Simulation summary

At the PBEsol level, ordered Ba0.5Sr0.5O2 (space group Cmmm) ((100) biaxial strain, ε = -1%) (remark: doubtful: two programs disagree under PBEsol) shows a static k value of 21.8.
At the r2SCAN level, Y3NbO7 (space group P-1) shows a minimum niobium–oxygen bond distance d_min of 1.96 Å and a minimum yttrium–oxygen bond distance d_min of 2.18 Å.
According to optB88-vdW, GaAl3Sb3P (space group R3m) has a bulk modulus K of 54 GPa.
At the r2SCAN+rVV10 level, anti-K2NiF4-type Ca4Sb2O shows a cV(298 K) of 0.387 J g⁻¹ K⁻¹.
At the r2SCAN+rVV10 level, C6Cl10 (space group P21/c) shows a ⟨V_Bader⟩(C) of 7.7 Å^3 and a ⟨V_Bader⟩(Cl) of 27.2 Å^3.
At the r2SCAN+rVV10 level, ThNBr (space group P4/nmm) shows a cV(298 K) of 0.198 J g⁻¹ K⁻¹.
According to SevenNet-0 (machine-learned potential), SnLaZn (space group I4/mmm) has a lowest q = 0 optical phonon frequency ν_opt (minus sign if imaginary) of 49.27 1/cm.
At the r2SCAN level, Pt5NiNb (space group P4/mmm) shows a slope of ln(magnetic moment) vs. ln(volume) of 1.70 and a modulus of hydrostatic compression of 230 GPa.
At the PBEsol+DMFT level, CoMnSi (space group I4mm) (cell parameters taken from MnCoGe) shows a largest screened d-shell local moment in the paramagnetic phase of 2.361 Bohr magnetons and a largest instantaneous d-shell moment m_inst of 2.869 Bohr magnetons.
According to HSE06, Zn3Cs2S4 (space group Ibam) has a computed band gap Eg of 3.89 eV.
According to HSE06, Zn4CdSe4Te (space group Imm2) (P = 1 GPa) has a lowest q = 0 optical phonon frequency ν_opt (minus sign if imaginary) of 36.84 1/cm.
According to r2SCAN, Ga2In6PdO8 (space group Fm-3m) has a r2SCAN band gap without spin-orbit coupling of 1.30 eV.
According to Boltzmann equation in r2SCAN+rVV10, with As's mass set to 121.8, ordered InAs0.5P0.5 (space group I-42d) (temperature: 300, mass of: As, mass: 121.8) has a share of κ_lat due to interband phonon tunnelling at room temperature (r2SCAN, Boltzmann equation, mass substitution on one element) of 1.08 %, a four-phonon contribution to the total scattering rate of heat-carrying phonons at room temperature with one element's mass modified (BTE, r2SCAN) of 15.2 %, a mean free path above which phonons carry half of the heat at room temperature (Boltzmann transport equation, r²SCAN, altered mass for one element) of 355.7 nm, a r2SCAN phonon thermal conductivity in the a direction at room temperature from Boltzmann transport theory with one element's mass artificially altered of 17.27 W/m·K, a phonon thermal conductivity along the b axis at room temperature from r²SCAN Boltzmann transport calculations with the mass of one atomic species modified of 17.27 W/m·K and a lattice thermal conductivity along the c axis at room temperature (BTE, r2SCAN, one element's mass modified) of 16.44 W/m·K.
According to r2SCAN, double perovskite InKCs2F6 has an average volume per atom of 19.8 A^3/atom.
According to r2SCAN+rVV10, C5H5BF4KNO (space group Pbcm) has an absolute value of eQV_zz/h at the boron nucleus of 1.38 MHz, a highest-frequency B NQR line of 0.694 MHz, an O-site Vzz of -13.7 ×10²¹ V/m², an EFG asymmetry parameter η at the O site of 0.86, an absolute value of eQV_zz/h at the oxygen nucleus of 8.50 MHz and a highest-frequency O NQR line of 2.30 MHz.
According to r2SCAN+rVV10, a film of ZnTe (110) on CaO (100) has a work of separation of 0.361 J/m², a minimum atom–atom distance between film and substrate of 1.98 Å and an interfacial dipole shift of 1.91 eV.
According to r2SCAN+U+rVV10, AuMnRbCl6 (space group C2) has an average volume per atom of 29.5 A^3/atom.
According to r2SCAN, a PtNi2Fe(221) slab (space group P4/mmm) has a specific surface energy of 2.28 J/m².
At the r2SCAN level, Sc3RhGaAl2Sn2 (space group Amm2) shows a ⟨V_Bader⟩(Sc) of 12.2 Å^3, a ⟨V_Bader⟩(Rh) of 29.8 Å^3, a ⟨V_Bader⟩(Ga) of 18.8 Å^3, a ⟨V_Bader⟩(Al) of 10.8 Å^3 and a ⟨V_Bader⟩(Sn) of 33.8 Å^3.
According to r2SCAN, Rh4Mg4Ca5 (space group I4/m) has a real permittivity ε′ at 633 nm of -6.1 and an ε2 at 633 nm of 17.
According to HSE06, the (100) surface of RbMgMnCl6 (space group C2) (6.5 Å film) has a maximum local spin moment of 3.774 Bohr magnetons.
At the r2SCAN level, a neutral missing palladium atom (v_Pd) in Pd4Pt4Fe (space group I4/mmm) (27-atom host supercell) shows a D(E) averaged from about 0.4 eV below to about 0.4 eV above EF of 0.920 states/eV per atom, a spin polarization ratio near the Fermi energy of -11.60 %, a net μ_spin per cell of 17.3 Bohr magnetons and a maximum local spin moment of 3.509 Bohr magnetons.
At the PBEsol level, cadmium monosulfide (CdS) (space group R3m) ((0001) biaxial strain, ε = +2.25%) shows a lowest q = 0 optical phonon frequency ν_opt (minus sign if imaginary) of 30.73 1/cm.
According to r2SCAN, Ni0.67Si0.33 metallic glass (remark: a learned potential made the glass; not converged) has a Seebeck coefficient S at room temperature of -0.6 μV K⁻¹.